Computed values

Crystal, Space group, Functional, Result
Mn₃PSe₈, "R3̄m, rhombohedral", r2SCAN+rVV10, E above hull 34 meV atom⁻¹; E_coh 3.48 eV/atom; mass density 5.34 g/cc
C₈H₁₆Br₂CuN₈O₂, "P2₁/c, monoclinic", r2SCAN+rVV10, m*_DOS (electrons) 16 mₑ; conduction-band effective DOS at 300 K 1.6e+21 per cm³; E(next same-spin CB) − E(lowest CB) 0.00 eV; energy of the opposite-spin conduction band minimum above the CBM 2.02 eV; hole effective mass 8.6 mₑ; m_dh* 3.3 mₑ